Calculated properties

With r²SCAN, we obtain for a (111) slab of TaLaBa<sub>2</sub>O<sub>6</sub> (space group C2/m, monoclinic) (O termination above O and O, from the bulk band edges) a surface IP of 5.62 eV. Calculations on Ag<sub>6</sub>SrF<sub>8</sub> (space group R-3, rhombohedral) with r²SCAN yield a lowest q = 0 optical phonon frequency ν<sub>opt</sub> (minus sign if imaginary) of 30.84 cm⁻¹.